DFT results

SmMnCoSi2 in I-4m2
functional: r2SCAN meta-GGA
remark: 4f moments left out
net moment per formula unit: 0.00 μB

V6AuAl in Pm-3
functional: r2SCAN meta-GGA
net moment per formula unit: 0.00 μB

tetragonal NiCs$_2$Cl$_4$ in I4/mmm
functional: GGA-PBE
net moment per formula unit: 0.00 μB

PtCoNi2Al4 in Amm2
functional: GGA-PBEsol
net moment per formula unit: 0.40 μB

orthorhombic OsNbB in Pmma
functional: GGA-PBE
net moment per formula unit: 0.00 μB

La2MgSiN4 in P3121
functional: r2SCAN+rVV10
net moment per formula unit: 0.00 μB

tetragonal PtZn$_4$O$_5$ in P4$_2$/mmc
functional: r2SCAN meta-GGA
net moment per formula unit: 0.00 μB

trigonal In$_4$TbTe$_5$ in P3m1
functional: r2SCAN+rVV10
remark: 4f moments left out
net moment per formula unit: 0.00 μB